Compound, Symmetry, Functional, Result, experimental value
FeIr₂, P-3m1, r2SCAN, elastic shear modulus 140 GPa; Young's modulus 361 GPa, -
NiPt, I4₁/amd, r2SCAN, elastic shear modulus 76.6 GPa; Young's modulus 207 GPa; Poisson ratio (ν) 0.35; mass per unit volume 16 g/cm³; hydrostatic bulk modulus 233 GPa; A^U 0.84, -
Co3N, P6322, r2SCAN, elastic shear modulus 95.6 GPa; Young's modulus 248 GPa; Poisson ratio (ν) 0.30; mass per unit volume 8.19 g/cm³; hydrostatic bulk modulus 203 GPa; A^U 0.05, Co3N (hexagonal close-packed): density 7.92 g/cm³
Y₂IrAl, P2₁/m, r2SCAN, elastic shear modulus 28.1 GPa; Young's modulus 75.4 GPa; Poisson ratio (ν) 0.34; mass per unit volume 7.02 g/cm³; hydrostatic bulk modulus 76.9 GPa; A^U 0.79, -
ordered Ba₁.₅Ca₀.₅Pt, C2/m, r²SCAN+rVV10, elastic shear modulus 6.9 GPa; Young's modulus 18.1 GPa; Poisson ratio (ν) 0.31; mass per unit volume 5.70 g/cm³; hydrostatic bulk modulus 13.8 GPa; A^U 1.8, -
Mn₄Ga₅Al₄Si₂, P-1, r2SCAN, elastic shear modulus 61 GPa; Young's modulus 147 GPa, -
Zr₂TiSi₂, P4/mbm, r2SCAN, elastic shear modulus 99.2 GPa; Young's modulus 241 GPa; Poisson ratio (ν) 0.21; mass per unit volume 5.35 g/cm³; hydrostatic bulk modulus 140 GPa; A^U 0.26, -
NaCoH₂BP₂O₉, P2₁/c, r²SCAN+U, elastic shear modulus 33.3 GPa; Young's modulus 85.2 GPa; Poisson ratio (ν) 0.28; mass per unit volume 2.94 g/cm³; hydrostatic bulk modulus 61.5 GPa; A^U 0.62, NaCoH2BP2O9 (monoclinic): density 2.905 g/cm³ (calculated from X-ray cell)
Ca2ScZrSb4, P2/m, r²SCAN+rVV10, elastic shear modulus 27.0 GPa; Young's modulus 70.0 GPa; Poisson ratio (ν) 0.30; mass per unit volume 5.19 g/cm³; hydrostatic bulk modulus 57.0 GPa; A^U 2.6, -
BaZn₂Ga₆, P4/mmm, r2SCAN, elastic shear modulus 23.1 GPa; Young's modulus 60.9 GPa; Poisson ratio (ν) 0.32; mass per unit volume 6.28 g/cm³; hydrostatic bulk modulus 55.2 GPa; A^U 2.5, -
marcasite-type NiSe₂, Pnnm, r2SCAN, elastic shear modulus 49.2 GPa; Young's modulus 122 GPa; Poisson ratio (ν) 0.24; mass per unit volume 6.42 g/cm³; hydrostatic bulk modulus 77.6 GPa; A^U 0.17, "density 6.72 g/cm³ (kullerudite, calculated from cell, X-ray)"
C7H7MnN7O, Cc, r²SCAN+rVV10, elastic shear modulus 7.3 GPa; Young's modulus 19.2 GPa; Poisson ratio (ν) 0.32; mass per unit volume 1.80 g/cm³; hydrostatic bulk modulus 16.4 GPa; A^U 1.4, -
Ni₇SbP₂, I4/mmm, r2SCAN, elastic shear modulus 62.7 GPa; Young's modulus 170 GPa; Poisson ratio (ν) 0.35; mass per unit volume 8.21 g/cm³; hydrostatic bulk modulus 195 GPa; A^U 1.3, -
beta-Mg₃As₂, -, r2SCAN, elastic shear modulus 26 GPa; Young's modulus 69 GPa, -
HfNb2Mo, Immm, r2SCAN, elastic shear modulus 57.2 GPa; Young's modulus 154 GPa; Poisson ratio (ν) 0.35; mass per unit volume 10.5 g/cm³; hydrostatic bulk modulus 167 GPa; A^U 0.80, -
Sr8Fe2Ru2O13, C2/m, r²SCAN+U, elastic shear modulus 56.7 GPa; Young's modulus 144 GPa; Poisson ratio (ν) 0.27; mass per unit volume 5.51 g/cm³; hydrostatic bulk modulus 101 GPa; A^U 0.28, -